Computed values

Calculations on PtCoCrV [No. 47] with DFT-r2SCAN yield a volume scaling exponent of the magnetic moment of 2.25 and a bulk modulus −V(∂P/∂V) of 136 GPa. With DFT-r2SCAN, we obtain for Ni2MnAl [Fm-3m] a volume scaling exponent of the magnetic moment of 0.56. With DFT-r2SCAN, we obtain for MnCoGe4 [I4/m] a volume scaling exponent of the magnetic moment of 1.22 and a bulk modulus −V(∂P/∂V) of 98.9 GPa. With DFT-r2SCAN, we obtain for Bi3SiO7 [P63] a volume scaling exponent of the magnetic moment of 0.30 and a bulk modulus −V(∂P/∂V) of 78.3 GPa. Calculations on InZnCuTi [No. 47] with DFT-r2SCAN yield a volume scaling exponent of the magnetic moment of 1.87 and a bulk modulus −V(∂P/∂V) of 108 GPa. Calculations on MnMoYSi2 [No. 119] with DFT-r2SCAN yield a volume scaling exponent of the magnetic moment of 1.09 and a bulk modulus −V(∂P/∂V) of 127 GPa. With DFT-r2SCAN, we obtain for IrRhSr2O6 [No. 12] a volume scaling exponent of the magnetic moment of 0.08 and a bulk modulus −V(∂P/∂V) of 164 GPa. Calculations on Ir3Fe [No. 221] with DFT-r2SCAN yield a volume scaling exponent of the magnetic moment of 0.81 and a bulk modulus −V(∂P/∂V) of 305 GPa. With DFT-r2SCAN, we obtain for Mn2YSi3 [No. 63] a volume scaling exponent of the magnetic moment of 2.18 and a bulk modulus −V(∂P/∂V) of 116 GPa. Calculations on AlY5Si2 [No. 140] with DFT-r2SCAN yield a volume scaling exponent of the magnetic moment of 3.19 and a bulk modulus −V(∂P/∂V) of 57.8 GPa. Calculations on CuCo3(PO4)4 [Pm] with r²SCAN+U yield a volume scaling exponent of the magnetic moment of 0.03 and a bulk modulus −V(∂P/∂V) of 43.2 GPa. With r²SCAN+U, we obtain for Ag2Fe(BO3)2 [P-1] a volume scaling exponent of the magnetic moment of 0.06 and a bulk modulus −V(∂P/∂V) of 110 GPa. Calculations on In3Hf2Sc [No. 123] with DFT-r2SCAN yield a volume scaling exponent of the magnetic moment of 0.85 and a bulk modulus −V(∂P/∂V) of 94.0 GPa. Calculations on Sc4O [No. 64] with DFT-r2SCAN yield a volume scaling exponent of the magnetic moment of -0.41 and a bulk modulus −V(∂P/∂V) of 79.8 GPa. Calculations on Ti7Zn2In3 [Fmmm] with DFT-r2SCAN yield a volume scaling exponent of the magnetic moment of 1.28 and a bulk modulus −V(∂P/∂V) of 102 GPa. Calculations on Cr2Mo3V2 [No. 12] with DFT-r2SCAN yield a volume scaling exponent of the magnetic moment of 4.04 and a bulk modulus −V(∂P/∂V) of 174 GPa. With DFT-r2SCAN, we obtain for Cr2Tb2C3 [No. 12] (remark: 4f moments left out) a volume scaling exponent of the magnetic moment of 4.91 and a bulk modulus −V(∂P/∂V) of 154 GPa. Calculations on Zn2Sr5 [No. 15] with DFT-r2SCAN yield a volume scaling exponent of the magnetic moment of -1.17 and a bulk modulus −V(∂P/∂V) of 16.5 GPa.